Ti4IrZn3 (space group P4/mmm)
functional: r2SCAN
elastic constant (C11): 260 GPa
elastic constant (C12): 58.0 GPa
elastic constant (C13): 128 GPa
elastic constant (C33): 161 GPa
elastic constant (C44): 82.8 GPa
elastic constant (C66): 26.8 GPa

Cd2OS (space group I-42d)
functional: r2SCAN
elastic constant (C11): 91.7 GPa
elastic constant (C12): 75.6 GPa
elastic constant (C13): 76.1 GPa
elastic constant (C33): 91.7 GPa
elastic constant (C44): 29.4 GPa
elastic constant (C66): 21.9 GPa

CaNi5Cu7 (space group Imm2)
functional: r2SCAN
elastic constant (C11): 254 GPa
elastic constant (C12): 99.9 GPa
elastic constant (C13): 95.0 GPa
elastic constant (C22): 266 GPa
elastic constant (C23): 65.7 GPa
elastic constant (C33): 265 GPa

Ni2GaGe3 (space group C2221)
functional: r2SCAN
elastic constant (C44): 65.2 GPa
elastic constant (C55): 80.2 GPa
elastic constant (C66): 62.1 GPa